Task: estimate the r2SCAN shifted to the HSE06 gap result for BaEu(CN2)Br2 [Cm, no. 8].
Answer: optical absorption edge at 1 μm⁻¹ (direct transitions only) 3.37 eV, theoretical onset energy in excess of the band gap Eg 0.26 eV, optical absorption edge at 10 μm⁻¹ (direct transitions only) 3.55 eV, direct absorption coefficient at 589 nm 0.00 per μm and ideal solar cell efficiency η (thickness L = 0.5 μm, direct absorption) 1.8 %

Task: estimate the r2SCAN shifted to the HSE06 gap result for KLiHfO3 [Cmcm, no. 63].
Answer: optical absorption edge at 1 μm⁻¹ (direct transitions only) 6.17 eV, theoretical onset energy in excess of the band gap Eg 0.36 eV, optical absorption edge at 10 μm⁻¹ (direct transitions only) 6.42 eV, direct absorption coefficient at 589 nm 0.00 per μm and ideal solar cell efficiency η (thickness L = 0.5 μm, direct absorption) 0.0 %

Task: estimate the r2SCAN+U+rVV10 shifted to the HSE06 gap result for RbNaFeCl4 [P21, no. 4].
Answer: optical absorption edge at 1 μm⁻¹ (direct transitions only) 4.03 eV, theoretical onset energy in excess of the band gap Eg 0.27 eV, optical absorption edge at 10 μm⁻¹ (direct transitions only) 5.50 eV, direct absorption coefficient at 589 nm 0.00 per μm and ideal solar cell efficiency η (thickness L = 0.5 μm, direct absorption) 0.0 %

Q: What does r2SCAN shifted to the HSE06 gap give for Ba3Sc4O9 [R-3]?
A: The optical absorption edge at 1 μm⁻¹ (direct transitions only) is 5.40 eV, the theoretical onset energy in excess of the band gap Eg is 0.31 eV, the optical absorption edge at 10 μm⁻¹ (direct transitions only) is 5.66 eV, the direct absorption coefficient at 589 nm is 0.00 per μm and the ideal solar cell efficiency η (thickness L = 0.5 μm, direct absorption) is 0.0 %.

Task: estimate the r2SCAN shifted to the HSE06 gap result for dirubidium tungstate (Rb2WO4) [C2/m, no. 12].
Answer: optical absorption edge at 1 μm⁻¹ (direct transitions only) 6.70 eV, theoretical onset energy in excess of the band gap Eg 0.52 eV, optical absorption edge at 10 μm⁻¹ (direct transitions only) 6.82 eV, direct absorption coefficient at 589 nm 0.00 per μm and ideal solar cell efficiency η (thickness L = 0.5 μm, direct absorption) 0.0 %

Q: What does r2SCAN+rVV10 shifted to the HSE06 gap give for Ba2SiSe2S2 [P21/m, no. 11]?
A: The optical absorption edge at 1 μm⁻¹ (direct transitions only) is 3.53 eV, the theoretical onset energy in excess of the band gap Eg is 0.13 eV, the optical absorption edge at 10 μm⁻¹ (direct transitions only) is 4.26 eV, the direct absorption coefficient at 589 nm is 0.00 per μm and the ideal solar cell efficiency η (thickness L = 0.5 μm, direct absorption) is 1.2 %.

Q: What does r2SCAN shifted to the HSE06 gap give for KTa(AsO4)2 [C2/m, no. 12]?
A: The optical absorption edge at 1 μm⁻¹ (direct transitions only) is 4.91 eV, the theoretical onset energy in excess of the band gap Eg is 0.29 eV, the optical absorption edge at 10 μm⁻¹ (direct transitions only) is 5.70 eV, the direct absorption coefficient at 589 nm is 0.00 per μm and the ideal solar cell efficiency η (thickness L = 0.5 μm, direct absorption) is 0.0 %.

Q: What does r2SCAN shifted to the HSE06 gap give for Ba4Sr2Y3Sb3O18 [P1, no. 1]?
A: The optical absorption edge at 1 μm⁻¹ (direct transitions only) is 6.18 eV, the theoretical onset energy in excess of the band gap Eg is 0.49 eV, the optical absorption edge at 10 μm⁻¹ (direct transitions only) is 6.63 eV, the direct absorption coefficient at 589 nm is 0.00 per μm and the ideal solar cell efficiency η (thickness L = 0.5 μm, direct absorption) is 0.0 %.

Task: estimate the r2SCAN shifted to the HSE06 gap result for ditantalum pentoxide (Ta2O5) [Pmma, no. 51].
Answer: optical absorption edge at 1 μm⁻¹ (direct transitions only) 4.32 eV, theoretical onset energy in excess of the band gap Eg 0.82 eV, optical absorption edge at 10 μm⁻¹ (direct transitions only) 4.67 eV, direct absorption coefficient at 589 nm 0.00 per μm and ideal solar cell efficiency η (thickness L = 0.5 μm, direct absorption) 0.0 %

Task: estimate the r2SCAN shifted to the HSE06 gap result for Ca2BN2H [Pnma].
Answer: optical absorption edge at 1 μm⁻¹ (direct transitions only) 4.66 eV, theoretical onset energy in excess of the band gap Eg 0.43 eV, optical absorption edge at 10 μm⁻¹ (direct transitions only) 4.82 eV, direct absorption coefficient at 589 nm 0.00 per μm and ideal solar cell efficiency η (thickness L = 0.5 μm, direct absorption) 0.0 %

Q: What does r2SCAN+rVV10 shifted to the HSE06 gap give for C14H20MnN2O10 [P-1]?
A: The optical absorption edge at 1 μm⁻¹ (direct transitions only) is 4.02 eV, the theoretical onset energy in excess of the band gap Eg is 0.27 eV, the optical absorption edge at 10 μm⁻¹ (direct transitions only) is 5.25 eV, the direct absorption coefficient at 589 nm is 0.00 per μm and the ideal solar cell efficiency η (thickness L = 0.5 μm, direct absorption) is 0.0 %.

Task: estimate the r2SCAN+rVV10 shifted to the HSE06 gap result for C18H20N2O4S2 [P-1, no. 2].
Answer: optical absorption edge at 1 μm⁻¹ (direct transitions only) 4.12 eV, theoretical onset energy in excess of the band gap Eg 0.18 eV, optical absorption edge at 10 μm⁻¹ (direct transitions only) 4.13 eV, direct absorption coefficient at 589 nm 0.00 per μm and ideal solar cell efficiency η (thickness L = 0.5 μm, direct absorption) 0.0 %